crystal; space group; functional; remark; result
W2Sn2Te3S5; No. 1; optB88-vdW; doubtful: the cells may differ in a second way, such as a distortion that only some of them made, so their differences needn't come from the stated change; "unit cell volume 309.5 Å³; number of formula units Z 1"
cesium selenide CsSe3; No. 2; r²SCAN; -; "unit cell volume 583.3 Å³; number of formula units Z 4; volume per atom 36.46 Å³"
tetragonal diiron boride; -; HSE06; -; unit cell volume (12 atoms) 114.5 Å³
La3AlO; Cmcm; PBEsol; -; unit cell volume (20 atoms) 493.0 Å³
calcium magnesium antimonide CaMgSb; No. 139; PET-OMat-S (machine-learned potential); -; "unit cell volume (12 atoms) 323.6 Å³; volume per atom 26.97 Å³"
boron nitride (BN); No. 216; r²SCANh; -; "unit cell volume 46.72 Å³; number of atoms in the cell 8"
delta-AuSn; P63/mmc; r²SCAN+rVV10; -; "unit cell volume 90.43 Å³; number of atoms in the cell 4; volume per atom 22.61 Å³"
ordered Ba0.5Ca0.5Zn0.5Mg0.5; No. 216; r²SCAN; -; "unit cell volume 523.5 Å³; number of atoms in the cell 16; volume per atom 32.72 Å³"
nickel silver selenide Ni4AgSe8; No. 216; PET-OMAD-S (machine-learned potential); -; unit cell volume (Z = 4) 1017 Å³
hafnium zirconium nitride Hf2Zr2N3; No. 160; PBEsol; -; "unit cell volume (hexagonal axes) 277.6 Å³; number of atoms in the cell 21; volume per atom 13.22 Å³"
Ta-Zn-Bi compound TaZnBi; No. 139; r²SCAN+D3(BJ)+SOC; -; unit cell volume (Z = 4) 244.0 Å³
AlGa3As2P2; No. 35; PET-MAD-S 1.6 (machine-learned potential); -; "unit cell volume 345.0 Å³; number of formula units Z 2"